[harmonic phonons (r2SCAN, with PBEsol+U's Born charges)] O4 V1 Zn2 (P4122): upper-to-lower edge frequency ratio of the lowest phonon band gap (r2SCAN, 1 if no gap) = 1, phonon zero-point energy computed with the r2SCAN functional = 62.8 meV per atom, harmonic vibrational entropy at 298 K from r2SCAN = 141.4 J/(mol K), r2SCAN harmonic phonon heat capacity at 298 K = 137.2 J/(mol K), volumetric heat capacity at 298 K in the harmonic approximation (r2SCAN) = 3.079 MJ/(m³·K)
[r2SCAN+rVV10, harmonic] As3 In5 Se3 (Pmm2): upper-to-lower edge frequency ratio of the lowest phonon band gap (r2SCAN, 1 if no gap) = 1, phonon zero-point energy computed with the r2SCAN functional = 26.0 meV per atom, harmonic vibrational entropy at 298 K from r2SCAN = 444 J/(mol K)
[r2SCAN, harmonic] N3 Si2 Ti5 (R-3m), element: Si: upper-to-lower edge frequency ratio of the lowest phonon band gap (r2SCAN, 1 if no gap) = 1.02, phonon zero-point energy computed with the r2SCAN functional = 66.0 meV per atom, harmonic vibrational entropy at 298 K from r2SCAN = 174 J/(mol K), mean vibration frequency of silicon atoms with the r²SCAN meta-GGA = 249 cm^-1, silicon mean force constant ⟨F⟩ calculated with r2SCAN = 122 N/m, 1D u_rms(Si) at 0 K (r2SCAN) = 0.0541 Å
[r2SCAN, harmonic] C3 Ca1 Ga1 (R-3m): upper-to-lower edge frequency ratio of the lowest phonon band gap (r2SCAN, 1 if no gap) = 1, phonon zero-point energy computed with the r2SCAN functional = 109.1 meV per atom, harmonic vibrational entropy at 298 K from r2SCAN = 86.0 J/(mol K)
[r2SCAN, harmonic] Li2 O1 (P-62m): upper-to-lower edge frequency ratio of the lowest phonon band gap (r2SCAN, 1 if no gap) = 1, phonon zero-point energy computed with the r2SCAN functional = 76.8 meV per atom, harmonic vibrational entropy at 298 K from r2SCAN = 42.9 J/(mol K); vs experimental value: Li2 O1 (cubic, Fm-3m): standard entropy = 38 J/(mol K)
[r2SCAN, harmonic] Ge3 La1 Ni1 (Cmmm): upper-to-lower edge frequency ratio of the lowest phonon band gap (r2SCAN, 1 if no gap) = 1.05, phonon zero-point energy computed with the r2SCAN functional = 28.4 meV per atom, harmonic vibrational entropy at 298 K from r2SCAN = 177.5 J/(mol K)
[r2SCAN, harmonic] Ba6ThO8 (Fm-3m): upper-to-lower edge frequency ratio of the lowest phonon band gap (r2SCAN, 1 if no gap) = 1.16, phonon zero-point energy computed with the r2SCAN functional = 35.2 meV per atom, harmonic vibrational entropy at 298 K from r2SCAN = 504 J/(mol K)
[r2SCAN, harmonic] B4 Mn1 Pr1 (I4/mmm): upper-to-lower edge frequency ratio of the lowest phonon band gap (r2SCAN, 1 if no gap) = 1.07, phonon zero-point energy computed with the r2SCAN functional = 85.2 meV per atom, harmonic vibrational entropy at 298 K from r2SCAN = 89.4 J/(mol K)
[r2SCAN, harmonic] sulvanite-type Cu3VTe4 (P-43m): upper-to-lower edge frequency ratio of the lowest phonon band gap (r2SCAN, 1 if no gap) = 1.56, phonon zero-point energy computed with the r2SCAN functional = 27.1 meV per atom, harmonic vibrational entropy at 298 K from r2SCAN = 306.4 J/(mol K)
[r2SCAN, harmonic] Al15 B1 Co16 (Fm-3m), element: B: upper-to-lower edge frequency ratio of the lowest phonon band gap (r2SCAN, 1 if no gap) = 1.06, phonon zero-point energy computed with the r2SCAN functional = 52.2 meV per atom, harmonic vibrational entropy at 298 K from r2SCAN = 666 J/(mol K), mean vibration frequency of boron atoms with the r²SCAN meta-GGA = 210 cm^-1, boron mean force constant ⟨F⟩ calculated with r2SCAN = 29 N/m, 1D u_rms(B) at 0 K (r2SCAN) = 0.0871 Å
[r2SCAN+rVV10, harmonic] As1 Ho1 O1 Zn1 (R-3m): upper-to-lower edge frequency ratio of the lowest phonon band gap (r2SCAN, 1 if no gap) = 1.06, phonon zero-point energy computed with the r2SCAN functional = 39.1 meV per atom, harmonic vibrational entropy at 298 K from r2SCAN = 122.0 J/(mol K)
[r2SCAN, harmonic] ordered Cr2Ga0.5Al0.5C (P-6m2): upper-to-lower edge frequency ratio of the lowest phonon band gap (r2SCAN, 1 if no gap) = 1.47, phonon zero-point energy computed with the r2SCAN functional = 63.0 meV per atom, harmonic vibrational entropy at 298 K from r2SCAN = 76.8 J/(mol K)